First-principles data

Formula  Space group  Method  Remark  Result
BaAg4S3  P1  r2SCAN+rVV10  -  total spin moment 0.00 μB per formula unit
ZnGa6  R-3  r2SCAN  -  total spin moment per formula unit 0.00 μB
Pd3MnS4  P42/m  HSE06  another spin order may be lower  total spin moment 4.88 μB per formula unit
La3VO6  Cmc21  HSE06  the magnetic order is undecided  net magnetic moment 2.0 μB/formula unit
TiZr2VN4  P4mm  LDA  another spin order may be lower  net moment per formula unit 0.66 μB
FeZn3Ni3Ge  P4mm  PBE+rVV10L  another spin order may be lower  net magnetic moment 3.15 μB/formula unit
L12 LuPt3  -  LDA  -  total spin moment per formula unit 0.00 μB
Pd3H4  R-3m  r2SCAN+rVV10  -  total magnetic moment 0.00 μB/formula unit
LaCu3Ti4O12  Im-3  r2SCAN  the magnetic order is undecided  net magnetisation per formula unit 2.0 μ_B
Cu3Sb2  P-3  r2SCAN+rVV10  -  net moment per formula unit 0.00 μB
Cd4BeS5  I-4  r2SCAN  -  magnetic moment per formula unit 0.00 μB
Lu2Sc4SiS5  Cm  r2SCAN  -  magnetic moment 0.00 μB per formula unit
Zr5Si3H  P63/mcm  r2SCAN  -  net magnetic moment 0.00 μB per formula unit
blossite (copper pyrovanadate)  -  r2SCAN  -  magnetic moment 0.00 μB per formula unit
Mn2FeNi9  P-3m1  r2SCAN+rVV10  -  net moment per formula unit 16.46 μB
CsCl-type CaPd  -  r2SCAN  -  total magnetic moment 0.00 μB per formula unit